Computed values

PBEsol+DMFT predicts that Ni<sub>2</sub>IrLa (R3m) has a γ of 9.472 mJ/(mol K²). PBEsol+DMFT gives Ni<sub>3</sub>Te<sub>4</sub> (C2/m) (at 4.5 GPa) a γ of 10.052 mJ/(mol K²). PBEsol+DMFT gives GaMnHf (I4mm) a γ of 1.776 mJ/(mol K²). PBEsol+DMFT predicts that TiSiSb (P4/nmm) has a γ of 3.603 mJ/(mol K²). PBEsol+DMFT gives vanadium aluminum carbide MAX phase (V2AlC) a γ of 7.344 mJ/(mol K²). Experiment gives it a Sommerfeld coefficient of 9.08 mJ/(mol K²) (MAX phase, low-temperature heat capacity). PBEsol+DMFT gives NiPtHf<sub>2</sub> (Amm2) a γ of 5.280 mJ/(mol K²). PBEsol+DMFT gives In<sub>2</sub>Au<sub>2</sub>AgNi (P3m1) a γ of 4.746 mJ/(mol K²). PBEsol+DMFT gives Al<sub>3</sub>Co<sub>2</sub>Mg (P4/mmm) (on the lattice of MgRu2Al3) a γ of 20.802 mJ/(mol K²). PBEsol+DMFT predicts that Rh2Cu (I4/mmm) has a γ of 13.428 mJ/(mol K²). PBEsol+DMFT gives SnMn (P2<sub>1</sub>3) (on the lattice of MnGe) a γ of 20.54 mJ/(mol K²). PBEsol+DMFT predicts that the (110) facet of Al<sub>5</sub>IrFe<sub>4</sub> (P4/mmm) (8.2 Å film) has a γ of 138.3 mJ/(mol K²). PBEsol+DMFT predicts that Ti3ZrC4 (P-6m2) (on the lattice of Hf3ZrC4) has a γ of 3.880 mJ/(mol K²). PBEsol+DMFT gives Mn3Fe3Co2Ni2 (P4mm) (-1.5% biaxial strain in the (001) plane) a γ of 104.8 mJ/(mol K²). PBEsol+DMFT predicts that AlFe<sub>3</sub>Nb<sub>2</sub> (P6<sub>3</sub>/mmc) has a γ of 89.52 mJ/(mol K²). PBEsol+DMFT gives InRu<sub>2</sub>Hf (Immm) a γ of 11.384 mJ/(mol K²). PBEsol+DMFT predicts that ZrFeC2 (P4/nmm) has a γ of 4.672 mJ/(mol K²). PBEsol+DMFT gives GaNiAs (F-43m) a γ of 2.556 mJ/(mol K²). PBEsol+DMFT predicts that Al<sub>6</sub>Ru<sub>2</sub>Ta (Fmmm) has a γ of 20.547 mJ/(mol K²). PBEsol+DMFT predicts that the (110) facet of SnPd<sub>2</sub>Er (Fm-3m) (7.1 Å film) has a γ of 2.596 mJ/(mol K²). PBEsol+DMFT gives InMo<sub>4</sub>C<sub>2</sub>As (P-6m2) a γ of 13.320 mJ/(mol K²). PBEsol+DMFT gives the (110) facet of CuNi<sub>3</sub> (P4/mmm) (5.2 Å film) a γ of 120.24 mJ/(mol K²). PBEsol+DMFT gives the (110) facet of NiCoZrHf (Amm2) (3.8 Å film) a γ of 8.768 mJ/(mol K²). PBEsol+DMFT predicts that Y6FeSb2 (P-62m) has a γ of 27.990 mJ/(mol K²). PBEsol+DMFT predicts that ScMnFeCoC (Pmmm) has a γ of 48.230 mJ/(mol K²).